DFT results

Q: What does DFT (r2SCAN) give for Ta2N3F (space group C2/m)?
A: The total magnetic moment per atom is 0.0 μ_B/atom.

Q: What does r²SCAN+rVV10 give for Tl4Ge3Te5 (space group P1)?
A: The total magnetic moment per atom is 0.0 μ_B/atom.

Q: What does r²SCAN+U give for Na2V3O5 (space group Cm)?
A: The total magnetic moment per atom is 0.0 μ_B/atom.

Q: What does DFT (PBE) give for MoIrSi (space group Pnma)?
A: The total magnetic moment per atom is 0.0 μ_B/atom.

Task: estimate the DFT (r2SCAN) result for Na3Tc2PdAs3 (space group Cmme) (remark: the magnetic order is undecided).
Answer: total magnetic moment per atom 0.0 μ_B/atom

Task: estimate the DFT (r2SCAN) result for Fe2CoNi (space group Pm-3m).
Answer: total magnetic moment per atom 2.2 μ_B/atom

Task: estimate the vdW-DF-cx result for La2TeI2 (space group P-3m1).
Answer: total magnetic moment per atom 0.0 μ_B/atom

Q: What does hybrid DFT (HSE06) give for strontium disulfide (space group I4/mcm)?
A: The total magnetic moment per atom is 0.0 μ_B/atom.